Calculations on Gd1 La1 O2 [R-3m] with DFT (r2SCAN) yield a log moment slope with log volume of -0.01 and a hydrostatic bulk modulus of 121 GPa.
Calculations on Au4 Mg1 Sc1 [C2/m] with DFT (r2SCAN) yield a quadrupole coupling size (Mg) of 1.46 MHz and a highest NQR line (Mg) of 0.435 MHz.
Calculations on Bi1 C1 [C2/m] with r2SCAN+rVV10 yield a volume of 28.1 Å³ per atom.
With DFT (r2SCAN), we obtain for Ag6 Al1 Zn1 [P4/mmm] a states at the Fermi level of 0.28 per eV per atom.
Calculations on marcasite-type osmium diphosphide [Pnnm] (r²SCAN-relaxed geometry) with QSGW with the vertex yield a calculated least direct gap of 1.64 eV.
With r2SCAN+rVV10 with HSE06 band edges, we obtain for the cubic BaO(100)/SiC(100) [F-43m] heterojunction a conduction offset (film less substrate) of 2.06 eV.
With hybrid DFT (HSE06), we obtain for Mg1 Se4 Si1 Tl2 [I-42m] (ε<sub>biax</sub> = +1% in the (001) plane) a lattice constant a of 8.231 Å, a lattice constant c of 6.543 Å, a density of 5.821 g/cm³, a mean distance to the nearest neighbour of 2.577 Å, a shortest distance from Se to its first shell of neighbours of 2.293 Å and a longest distance from Se to its first shell of neighbours of 2.293 Å.
With DFT (r2SCAN), we obtain for Co14 Fe1 Ga1 [Cmmm] a density of 8.84 g/cm³, a cohesive energy of 4.65 eV/atom and a states at Fermi level of 0.77 per eV per atom.
Calculations on Cu1 Pb1 Se3 Tm1 [Pnma] with DFT (r2SCAN) yield a mean Bader basin volume (Pb) of 24.6 Å³, a mean Bader basin volume (Tm) of 14.9 Å³, a mean Bader basin volume (Cu) of 14.0 Å³ and a mean Bader basin volume (Se) of 29.7 Å³.
Calculations on Br7 Fe2 Li2 [Pc] with r2SCAN+U+rVV10 yield an energy above hull of 74 meV/atom and a density of 3.60 g/cm³.
With r2SCAN+DMFT at 600 K with J = 0.82 eV and a fixed double counting, we obtain for B4 Mn3 [Immm] (j: 0.82, double counting: fixed, bands: r2scan, kelvin: 600) a magnetic ions' share of the states at the poorer edge of the gap by DMFT, taken as 0 if there is no gap or a wide band sets it of 0.00 %.
With DFT (r2SCAN), we obtain for BaCuTiS3 [Cmcm] a rms displacement along one axis at 298 K (Ba) of 0.097 Å, a rms displacement along one axis at 298 K (Cu) of 0.101 Å, a rms displacement along one axis at 298 K (Ti) of 0.090 Å and a rms displacement along one axis at 298 K (S) of 0.085 Å.
Calculations on SrCu9Si4 [I4/mcm] with DFT (r2SCAN) yield an electrons per atom (filled shells, Cu 3d) of 9.7, a band centre from the Fermi level (filled shells, Cu 3d) of -3.71 eV, an electrons per atom (filled shells, Si 3p) of 3.5 and a band centre from the Fermi level (filled shells, Si 3p) of -4.12 eV.
With DFT (r2SCAN), we obtain for Ir1 O5 Y1(001) surface [C2/c] (YO-terminated, with O beneath) a work function of 4.01 eV.
With hybrid DFT (HSE06), we obtain for Ag4 O4 S1 [I-42m] a calculated band gap of 0.00 eV.
Calculations on Ga1 Ir1 Ti1 [P6<sub>3</sub>/mmc] with DFT-PBEsol yield a formation energy of -0.72 eV per atom.